DFT results

r2SCAN gives Mn₂FeIr₅B₂ in P4/mbm a largest atomic moment of 4.04 μB, a magnetisation of 0.00 T, a size of the spin polarisation at Fermi level of 0.0 % and a lead of parallel spins over the best other order of -20 meV per magnetic atom. PBEsol with the coupling to phonons gives Y₄GaGe₃ in Pmm2 a Sommerfeld coefficient γ of 13.61 mJ/(mol K²). r2SCAN predicts that Ag₂CoO₂ in P3̄m1 has an energy of formation of -0.8 eV/atom. r2SCAN+rVV10 gives Re3NCl6 in P-1 a density of 5.48 g/cm³, an energy above competing phases of 129 meV/atom and a cohesive energy of 4.29 eV/atom. r2SCAN predicts that TiC in P63/mmc has an energy of formation of -0.9 eV/atom. In the lab, TiC (NaCl type, Fm-3m) shows a formation enthalpy of -185 kJ/mol, or -0.959 eV/atom (298 K). r2SCAN+D4 gives La₂CI₂ in R3̄m a lowest optical vibration at Γ of -124 cm⁻¹ and a highest vibration at Γ, with the longitudinal shift of 451 cm⁻¹. r2SCAN predicts that K4SeS in I41/amd has an energy of formation of -1.3 eV/atom. r2SCAN predicts that Sr2NF in I41/amd (remark: without LO-TO splitting) has a top optical phonon of 396 cm-1. LDA gives YScInN₃ in P3m1 a lattice constant a of 3.298 Å and a lattice constant c of 7.882 Å. r2SCAN predicts that Sc2P3 in Pmn21 has an energy of formation of -1.3 eV/atom. r2SCAN, of the electrons alone gives Cs₂LuCuBr₆ in Fm3̄m a refractive index of 1.912 and a birefringence of 0.000. r2SCAN+rVV10 gives CsSr2Sb in Fm-3m an energy of formation of -0.3 eV/atom. HSE06 gives zinc orthostannate in Pbam a calculated band gap of 3.1 eV. PET-OMAD-S (machine-learned potential) gives CsYTe₂ in R3̄m an elastic constant C44 of 20.34 GPa, a Poisson's ratio (Hill average) of 0.253, a longitudinal speed of sound in a polycrystal of 3.101 km/s, a transverse speed of sound in a polycrystal of 1.783 km/s and an elastic Debye temperature of 175.8 K. PBEsol predicts that indium in I4/mmm ((001) plane strained biaxially by +0.5%) has a resistivity times mean free path, ρλ (in the basal plane) of 6.726 10⁻¹⁶ Ω m², a resistivity times mean free path, ρλ (along c) of 7.478 10⁻¹⁶ Ω m², an energy relative to the unstrained cell of -0.021 meV/atom and a mean in-plane stress, positive in tension of 0.185 GPa. r2SCAN+rVV10 predicts that antifluorite potassium hexachloroplatinate has a density of 3.58 g/cm³, an energy above competing phases of -145 meV/atom and a cohesive energy of 3.28 eV/atom. Experimentally, it has a density of 3.499 g/cm³. r2SCAN predicts that CaSn2F6 in Pnnm has a change of the mean refractive index with pressure of 50.65 10⁻³ per GPa, a largest acousto-optic figure of merit for longitudinal sound of 80.38 10⁻¹⁵ s³/kg and a largest Brillouin figure n⁷p²/ρv of 467.3 10⁻⁹ m² s/kg. PET-OMat-S (machine-learned potential) predicts that Pb₃Sn₂Se₃S₂ in Cm has a transverse speed of sound in a polycrystal of 1.517 km/s and an elastic Debye temperature of 165.8 K. AM05 gives ordered GaP₀.₇₅As₀.₂₅ in Amm2 a mean electron mass of 0.10 m_e. r2SCAN gives lithium zinc silicate in P4̄2m a density of 3.54 g/cm³ and a cohesive energy of 5.04 eV/atom. r2SCAN gives CoNiH₂ in P4/mmm (spin-paired calculation) a density of 8.11 g/cm³, a cohesive energy of 3.36 eV/atom and a states at Fermi level of 1.27 per eV per atom. r2SCAN+rVV10 gives orthorhombic Cu2GeSe3 in Imm2 a density of 5.69 g/cm³, a cohesive energy of 3.69 eV/atom and a states at Fermi level of 0.11 per eV per atom. In experiments on it, the density is 5.57 g/cm³. r2SCAN predicts that Ba₃(BO₃)P in P6₃/mmc has a hole mass in the heaviest direction of 4.72 mₑ, a holes' distance to the next band at their edge of 0.63 eV, a least vertical distance from the electrons' band to the next, near its edge of 0.00 eV, a holes' least distance to the next band, among the states near their edge of 0.32 eV, a distance from the electrons' edge to the other spin's of 0.00 eV and a distance from the holes' edge to the other spin's of 0.00 eV. PBEsol+D3(BJ) gives a freestanding sheet of ZnPS₃ in C2/m (number of layers: 1) a surface ionization energy of 6.0 eV.